Within r²SCAN, Mg0.56Cu0.23P0.21 amorphous alloy (remark: a learned potential made the glass; the alloy has partly unmixed; this method failed its lab check) is found to have a total thermal conductivity (100 K) of 1.06 W/(m K), a total thermal conductivity (150 K) of 1.47 W/(m K), a total thermal conductivity (200 K) of 1.83 W/(m K), a total thermal conductivity (250 K) of 2.15 W/(m K), a total thermal conductivity (400 K) of 3.10 W/(m K) and a total thermal conductivity (500 K) of 3.74 W/(m K).
Within r²SCAN, Ni-W-B-P amorphous alloy (30 at.% W, 20 at.% B and 10 at.% P, balance Ni) (remark: a learned potential made the glass; this method failed its lab check) is found to have a total thermal conductivity (100 K) of 1.75 W/(m K), a total thermal conductivity (150 K) of 2.47 W/(m K), a total thermal conductivity (200 K) of 3.15 W/(m K), a total thermal conductivity (250 K) of 3.82 W/(m K), a total thermal conductivity (400 K) of 5.84 W/(m K) and a total thermal conductivity (500 K) of 7.20 W/(m K).
W0.76Si0.24 amorphous alloy was studied in r²SCAN (remark: a learned potential made the glass; this method failed its lab check), where its total thermal conductivity (600 K) equals 9.54 W/(m K).
Within r²SCAN, a-W-B-N (40 at.% B and 10 at.% N, balance W) (remark: a learned potential made the glass; this method failed its lab check) is found to have a total thermal conductivity (600 K) of 8.13 W/(m K).
Ni0.61Si0.23Mg0.16 amorphous alloy was studied in r²SCAN (remark: a learned potential made the glass; this method failed its lab check), where its total thermal conductivity (600 K) equals 12.2 W/(m K).
Zr-Ni amorphous alloy (25 at.% Ni, balance Zr) was studied in r²SCAN (remark: a learned potential made the glass; this method failed its lab check), where its total thermal conductivity (100 K) equals 2.06 W/(m K), its total thermal conductivity (150 K) equals 2.90 W/(m K), its total thermal conductivity (200 K) equals 3.72 W/(m K), its total thermal conductivity (250 K) equals 4.52 W/(m K), its total thermal conductivity (400 K) equals 6.94 W/(m K) and its total thermal conductivity (500 K) equals 8.56 W/(m K).
Within r²SCAN, W0.7Si0.19Ti0.11 amorphous alloy (remark: a learned potential made the glass; some cells are partly ordered; this method failed its lab check) is found to have a total thermal conductivity (600 K) of 9.09 W/(m K).